Computed values

When Al4 Bi2 In1 Sb3 in R3m, rhombohedral (wavelength: 940, thickness: 800, diameter: 10, bias: 2.8, gap: HSE06, bands: hse06) is calculated with a photodiode's simulation (drift-diffusion, with HSE06's gap and carriers and r2SCAN's spectrum), the photodiode bandwidth is 102.55 GHz, the quantum efficiency at 940 nm is 88 %, the bandwidth-efficiency product is 89.74 GHz and the saturation current density is 35364.2 A/cm².
When Br6 La1 Na1 Sr1 in P3, trigonal is calculated with a photodiode's simulation (drift-diffusion, with HSE06's gap and AMSET on r2SCAN's bands), the photodiode bandwidth is 0.359 GHz, the bandwidth-efficiency product is 0.36 GHz, the saturation current density is 35.2 A/cm² and the quantum efficiency at 193 nm is 100 %.